DFT results

With r2SCAN+rVV10, we obtain for monoclinic Na3PmDy2Te6 in C2/m, no. 12 a formation energy of -1.57 eV per atom.
With r2SCANh, we obtain for triclinic CuV2O6 in P-1, no. 2 a formation energy of -2.15 eV per atom.
With GGA-PBEsol, we obtain for orthorhombic Ca2VO4 in Pbam, no. 55 (spins ferromagnetic) a formation energy of -2.79 eV per atom.
With GGA-PBEsol, we obtain for hexagonal La2Cu3Al in P63/mmc, no. 194 a formation energy of -0.26 eV per atom.
With GGA-PBEsol, we obtain for TaRu7 in Fm-3m a formation energy of -0.02 eV per atom.
Calculations on cubic ScFePd6 in Fm-3m, no. 225 with r2SCAN meta-GGA yield a formation energy of -0.49 eV per atom.
Calculations on AcNi3Cu2 in P6/mmm with r2SCAN meta-GGA yield a formation energy of -0.16 eV per atom.
With MACE-MPA-0 (machine-learned potential), we obtain for tetragonal ordered InP0.5Sb0.5 in I-42d, no. 122 a formation energy of -0.16 eV per atom.